Q: What does r2SCAN+rVV10 give for AgInTe2 in Pna21?
A: The electrons per atom (filled shells, Ag 4d) is 9.9, the band centre from the valence band top (filled shells, Ag 4d) is -3.84 eV, the electrons per atom (filled shells, In 5s) is 1.1, the band centre from the valence band top (filled shells, In 5s) is -6.24 eV, the electrons per atom (filled shells, In 5p) is 1.7 and the electrons per atom (filled shells, Te 5s) is 1.7.

Task: estimate the PET-OMat-S (machine-learned potential) result for monoclinic ordered Ta0.25Nb0.75N in C2/m.
Answer: volume 10.9 Å³/atom